First-principles data

C₂₄H₄₀O₂ (P-1) by r²SCAN+rVV10 → C45 -0.1 GPa, C46 -1.8 GPa, C56 -1.0 GPa